Simulation summary

Q: What does r2SCAN+rVV10 give for SO2 (Aea2)?
A: The first moment of the normalized sulfur partial phonon density of states is 386 cm-1 and the first moment of the normalized oxygen partial phonon density of states is 410 cm-1.

Q: What does r2SCAN give for Cu3Si (I4/mmm)?
A: The first moment of the normalized copper partial phonon density of states is 163 cm-1 and the first moment of the normalized silicon partial phonon density of states is 254 cm-1.

Task: estimate the r2SCAN result for orthorhombic Bi<sub>2</sub>O<sub>2</sub>(SeO<sub>4</sub>) (Ccce, No. 68).
Answer: first moment of the normalized bismuth partial phonon density of states 94 cm-1, first moment of the normalized selenium partial phonon density of states 328 cm-1 and first moment of the normalized oxygen partial phonon density of states 399 cm-1

Task: estimate the r2SCAN result for monoclinic La<sub>2</sub>Ti<sub>2</sub>O<sub>7</sub> (C2/m, No. 12).
Answer: first moment of the normalized lanthanum partial phonon density of states 132 cm-1, first moment of the normalized titanium partial phonon density of states 375 cm-1 and first moment of the normalized oxygen partial phonon density of states 384 cm-1

Task: estimate the r2SCAN result for layered LiRhO2 (R-3m).
Answer: first moment of the normalized lithium partial phonon density of states 271 cm-1, first moment of the normalized rhodium partial phonon density of states 256 cm-1 and first moment of the normalized oxygen partial phonon density of states 454 cm-1

Q: What does r2SCAN+U give for monoclinic MnFeSi<sub>2</sub>O<sub>6</sub> (C2/c, No. 15)?
A: The first moment of the normalized manganese partial phonon density of states is 188 cm-1, the first moment of the normalized iron partial phonon density of states is 197 cm-1, the first moment of the normalized silicon partial phonon density of states is 585 cm-1 and the first moment of the normalized oxygen partial phonon density of states is 502 cm-1.

Task: estimate the r2SCAN result for tetragonal Ba<sub>2</sub>CuWO<sub>6</sub> (I4/mmm, No. 139).
Answer: first moment of the normalized barium partial phonon density of states 107 cm-1, first moment of the normalized copper partial phonon density of states 193 cm-1, first moment of the normalized tungsten partial phonon density of states 192 cm-1 and first moment of the normalized oxygen partial phonon density of states 403 cm-1

Q: What does r2SCAN give for rhombohedral Sr<sub>2</sub>Ti<sub>7</sub>O<sub>16</sub> (R-3, No. 148)?
A: The first moment of the normalized strontium partial phonon density of states is 165 cm-1, the first moment of the normalized titanium partial phonon density of states is 290 cm-1 and the first moment of the normalized oxygen partial phonon density of states is 443 cm-1.

Q: What does r2SCAN give for GaAl3N4 (P-43m)?
A: The first moment of the normalized gallium partial phonon density of states is 245 cm-1, the first moment of the normalized aluminum partial phonon density of states is 437 cm-1 and the first moment of the normalized nitrogen partial phonon density of states is 619 cm-1.